Calculated properties

Crystal, Symmetry, Method, Result
Hf6Sn2As, P-62m, PET-OMat-S (machine-learned potential), conventional cell volume 191.7 Å³; number of formula units Z 1
KNbSe2, P6_3/mmc, HSEsol, conventional cell volume (Z = 2) 175.4 Å³